Simulation summary

## WO$_{3}$ (P$\bar{4}$2$_{1}$m)
hybrid DFT (HSE06) results
calculated smallest valence-to-conduction band separation at the same k-point: 3.37 eV
calculated E$_{g}$^SOC: 3.21 eV
calculated E$_{g}$^dir (with SOC): 3.31 eV
observed: WO3 (P21/c): smallest direct gap 3.5 eV (direct optical gap, photoelectrochemical); WO3 (phase not stated): band gap 2.8 eV (orthorhombic)

## Nb$_{2}$NiZn$_{3}$ (P6$_{3}$/mmc)
DFT (r2SCAN) results
interband ε$_{2}$ at 3 eV: 14
interband ε$_{2}$ at 5 eV: 5.6

## (21$\bar{1}$)-oriented Ba$_{9}$Nb$_{10}$O$_{30}$ surface (P$\bar{1}$)
DFT (r2SCAN) results
specific surface energy: 1.18 J m-2

## Cu12Ga3Ge (Fmm2), +1% biaxial strain in the (100) plane
DFT (r2SCAN) results
lattice parameter a: 8.310 Å
b-axis lattice constant: 10.46 Å
lattice parameter c: 9.103 Å
calculated density: 8.763 g/cm^3
average nearest-neighbour interatomic distance: 2.561 Å
minimum first-shell distance around Ga: 2.557 Å

## Li$_{3}$BP$_{2}$O$_{8}$ (P$\bar{1}$), T/K = 600
DFT (r2SCAN) results
κ$_{L}$ along a: 2.1 W/(m K)
b-direction phonon thermal conductivity k$_{ph}$: 2.1 W/(m K)
c-axis lattice thermal conductivity: 2.2 W/(m K)

## Y$_{3}$N$_{2}$ (R$\bar{3}$m)
rVV10 results
minimum optical phonon frequency ω$_{min}$ at the Γ point (imaginary modes negative): 87.47 cm^-1

## I-42d CuAlTe2(110) on I-42d CuInSe2(110)
r2SCAN+rVV10 results
work of separation per unit interface area: 1.09 J m-2
closest atomic contact across the interface: 2.38 Å
potential energy step across the interfacial dipole layer: -0.05 eV

## TlInCl$_{4}$ (I4$_{1}$/amd)
r2SCAN+rVV10 results
distance to the convex hull: 88 meV per atom
cohesive energy (E$_{coh}$): 3.02 eV/atom
calculated density: 3.66 g/cm^3
SOC-corrected formation energy: -1.283 eV/atom